First-principles data

crystal	space group	functional	result	expt.
Hf6Fe16Si7	Fm-3m, cubic	r2SCAN	energy above hull 63 meV/atom; cohesive energy 5.42 eV/atom; states at Fermi level 0.69 per eV per atom; unenhanced Sommerfeld coefficient 47.0 mJ/(mol K²); density 9.30 g/cm³; formation energy with spin-orbit coupling -0.401 eV/atom	-
BaGa2Al2	I4/mmm, tetragonal	r2SCAN	energy above hull 42 meV/atom; cohesive energy 3.38 eV/atom; states at Fermi level 0.29 per eV per atom; unenhanced Sommerfeld coefficient 3.40 mJ/(mol K²); density 4.76 g/cm³	-
CaPt2Ga	R-3m, rhombohedral	r2SCAN	energy above hull 0.0 meV/atom; cohesive energy 5.08 eV/atom; states at Fermi level 0.38 per eV per atom; unenhanced Sommerfeld coefficient 3.56 mJ/(mol K²); density 11.47 g/cm³; formation energy with spin-orbit coupling -0.982 eV/atom	-
rock-salt BaO	Fm-3m	r2SCAN, quasi-harmonic to first order, at constant pressure, with the electrons' part, if any	heat capacity at constant pressure at 300 K by r2SCAN 48.2 J/(mol K)	heat capacity 47.78 J/(mol K)